With r²SCAN+rVV10, we obtain for Hf₃ScTe₈ (R-3m) a convex hull distance ΔE_hull of 23 meV atom⁻¹, a cohesive energy of the solid of 4.71 eV per atom, a Fermi-level density of states of 0.22 per eV per atom, an unrenormalised electronic heat capacity coefficient of 6.1 mJ/(mol K²), a density ρ of 7.04 g/cm3 and a DFT+SOC formation energy of -1.018 eV per atom. Calculations on amorphous Al42Ba34B24 oxynitride with 11% N with r²SCAN+rVV10 (remark: a learned potential made the glass) yield a phonon entropy at room temperature of 2.36 k_B per atom and a vibrational zero-point energy of 85.6 meV atom⁻¹. With DFT (r2SCAN), we obtain for stannite Cu₂GeHgS₄ (I-42m) a heat capacity at 50 K and constant volume of 62.4 J/(mol K), a heat capacity at 100 K and constant volume of 113.6 J/(mol K), a heat capacity at 200 K and constant volume of 165.6 J/(mol K), a heat capacity at 298 K and constant volume of 182.4 J/(mol K), a heat capacity at 600 K and constant volume of 195.2 J/(mol K) and a heat capacity at 1000 K and constant volume of 197.6 J/(mol K). Calculations on Br₃GeRb (Pna2₁) with r²SCAN+rVV10 yield a heat capacity at 50 K and constant volume of 78.5 J/(mol K), a heat capacity at 100 K and constant volume of 106.5 J/(mol K), a heat capacity at 200 K and constant volume of 119.5 J/(mol K), a heat capacity at 298 K and constant volume of 122.0 J/(mol K), a heat capacity at 600 K and constant volume of 124.0 J/(mol K) and a heat capacity at 1000 K and constant volume of 124.5 J/(mol K). Calculations on AgCaGaSr (Amm2) with DFT (r2SCAN) yield a convex hull distance ΔE_hull of 71 meV atom⁻¹, a cohesive energy of the solid of 2.74 eV per atom, a Fermi-level density of states of 0.86 per eV per atom, an unrenormalised electronic heat capacity coefficient of 8.08 mJ/(mol K²) and a density ρ of 4.35 g/cm3. Calculations on a-W₀.₇₃Ni₀.₂₇ with DFT (r2SCAN) (remark: a learned potential made the glass; some cells are partly ordered) yield a phonon entropy at room temperature of 4.33 k_B per atom and a vibrational zero-point energy of 28.5 meV atom⁻¹. With r²SCAN+rVV10, we obtain for Cs₂Pd₃S₄ (Fmmm) a heat capacity at 50 K and constant volume of 79.2 J/(mol K), a heat capacity at 100 K and constant volume of 136.8 J/(mol K), a heat capacity at 200 K and constant volume of 190.8 J/(mol K), a heat capacity at 298 K and constant volume of 207.9 J/(mol K), a heat capacity at 600 K and constant volume of 219.6 J/(mol K) and a heat capacity at 1000 K and constant volume of 223.2 J/(mol K). Calculations on Hf6CoGe2 (P-62m) with DFT (r2SCAN) yield a convex hull distance ΔE_hull of 51 meV atom⁻¹, a cohesive energy of the solid of 6.15 eV per atom, a Fermi-level density of states of 0.87 per eV per atom, an unrenormalised electronic heat capacity coefficient of 18.54 mJ/(mol K²), a density ρ of 12.5 g/cm3 and a DFT+SOC formation energy of -0.524 eV per atom. Calculations on Mg5Rh6As (Immm) with DFT (r2SCAN) yield a convex hull distance ΔE_hull of 0.0 meV atom⁻¹, a cohesive energy of the solid of 4.26 eV per atom, a Fermi-level density of states of 0.30 per eV per atom, an unrenormalised electronic heat capacity coefficient of 8.4 mJ/(mol K²) and a density ρ of 7.79 g/cm3. Calculations on Mn3GeC (I4/mcm) with PBEsol+DMFT yield a Sommerfeld constant of 63.25 mJ/(mol K²). Calculations on FeIr₃ (P4/mmm) ((110) plane strained biaxially by +3.6%) with PBEsol+DMFT yield a Sommerfeld constant of 19.756 mJ/(mol K²). Calculations on Al₄Ir₃Pd (P4/mmm) with DFT (r2SCAN) yield a convex hull distance ΔE_hull of 38 meV atom⁻¹, a cohesive energy of the solid of 5.95 eV per atom, a Fermi-level density of states of 0.27 per eV per atom, an unrenormalised electronic heat capacity coefficient of 5.20 mJ/(mol K²), a density ρ of 12.06 g/cm3 and a DFT+SOC formation energy of -0.949 eV per atom. With DFT (r2SCAN), we obtain for BiO₈V₂Y (I-4m2) a vibrational entropy at 50 K of 20 J/(mol K), a vibrational entropy at 100 K of 72 J/(mol K), a vibrational entropy at 200 K of 176 J/(mol K), a vibrational entropy at 298 K of 259 J/(mol K), a vibrational entropy at 600 K of 436 J/(mol K) and a vibrational entropy at 1000 K of 581 J/(mol K). With DFT (r2SCAN), we obtain for 2H-AgInO2 (P63/mmc) a vibrational entropy at 50 K of 14.4 J/(mol K), a vibrational entropy at 100 K of 36.8 J/(mol K), a vibrational entropy at 200 K of 74.8 J/(mol K), a vibrational entropy at 298 K of 105.2 J/(mol K), a vibrational entropy at 600 K of 167.6 J/(mol K) and a vibrational entropy at 1000 K of 216.8 J/(mol K). Calculations on CoInTiZr (P4mm) with PBEsol+DMFT yield a Sommerfeld constant of 12.460 mJ/(mol K²). With DFT (r2SCAN), we obtain for CaLa₄Pt₄ (I4/m) a convex hull distance ΔE_hull of 39 meV atom⁻¹, a cohesive energy of the solid of 5.61 eV per atom, a Fermi-level density of states of 0.69 per eV per atom, an unrenormalised electronic heat capacity coefficient of 14.67 mJ/(mol K²), a density ρ of 8.59 g/cm3 and a DFT+SOC formation energy of -1.058 eV per atom.